Q: What does DFT-r2SCAN give for Sr₃Ca₅ [P4mm]?
A: The unit cell volume is 383.4 Å³ and the number of formula units Z is 1.

Task: estimate the DFT (LDA) result for PtCoB2 [I-4m2].
Answer: unit cell volume 144.1 Å³, number of formula units Z 4 and volume per atom 9.008 Å³